Within DFT-r2SCAN, CsKSb2SSe3 [P1] (-0.75% biaxial strain in the (001) plane) is found to have a first-shell Cs bond distance (max.) of 3.685 Å and a strain perpendicular to the (001) plane of 0.308 %.